Task: estimate the r²SCAN with HSE06 band edges result for Ag on the Mg site (Ag_Mg) in alpha-magnesium silver antimonide (in the growth that favours it most).
Answer: energy of formation for net charge 0 with the electron chemical potential at the VBM 0.35 eV and energy of formation for net charge -1 with the electron chemical potential at the VBM 0.36 eV

Q: What does r²SCAN with HSE06 band edges give for a N atom occupying a S lattice site (N_S) in monoclinic SrCuInS3 [P21/m] (site 2e at 0.56 0.25 0.84, in the growth that favours it most) (remark: further charges may be stable)?
A: The energy of formation for net charge +1 with the electron chemical potential at the VBM is 4.01 eV and the energy of formation for net charge -1 with the electron chemical potential at the VBM is 3.37 eV.

Task: estimate the r²SCAN with HSE06 band edges result for La on Hg's site in Mg2HgS3 [Fdd2] (in the growth that favours it most).
Answer: energy of formation for net charge +1 with the electron chemical potential at the VBM -0.28 eV and energy of formation for net charge -1 with the electron chemical potential at the VBM 4.97 eV

Q: What does r²SCAN+rVV10 with HSE06 band edges give for a native Cd interstitial (Cd_i) in tetragonal Cd4BeSe5 [I-4] (in the growth that favours it most)?
A: The energy of formation for net charge +2 with the electron chemical potential at the VBM is -0.66 eV.

Q: What does r²SCAN+rVV10 with HSE06 band edges give for a native Sb interstitial (Sb_i) in rhombohedral ScSbSe3 [R3m] (in the growth that favours it most) (remark: further charges may be stable)?
A: The energy of formation for net charge -1 with the electron chemical potential at the VBM is 2.95 eV, the energy of formation for net charge -2 with the electron chemical potential at the VBM is 3.70 eV and the energy of formation for net charge -3 with the electron chemical potential at the VBM is 5.31 eV.

Q: What does r²SCAN+rVV10 with HSE06 band edges give for Sc on Zr's site in Sc3In3ZrSe8 [R-3m] (in the growth that favours it most)?
A: The energy of formation for net charge 0 with the electron chemical potential at the VBM is -0.01 eV and the energy of formation for net charge -1 with the electron chemical potential at the VBM is -0.01 eV.

Q: What does r²SCAN+rVV10 with HSE06 band edges give for Er on the Mg site (Er_Mg) in spinel Er2MgSe4 (in the growth that favours it most)?
A: The energy of formation for net charge +1 with the electron chemical potential at the VBM is -1.24 eV and the energy of formation for net charge 0 with the electron chemical potential at the VBM is 0.91 eV.

Q: What does r²SCAN+rVV10 with HSE06 band edges give for Al on Ge's site in Ba2GeSb4S10 [P42/mbc] (in the growth that favours it most)?
A: The energy of formation for net charge +1 with the electron chemical potential at the VBM is 1.39 eV, the energy of formation for net charge 0 with the electron chemical potential at the VBM is 1.07 eV and the energy of formation for net charge -1 with the electron chemical potential at the VBM is 1.10 eV.